Simulation summary

compound  symmetry  case  functional  calculated bandgap energy [eV]
trigonal Mg₂N₂Sr  P3̄m1  -  G0W0 with spin-orbit coupling  3.35
trigonal BGaP₂  P3m1  biaxially strained by -1.5% in the (0001) plane  HSE12s  0.65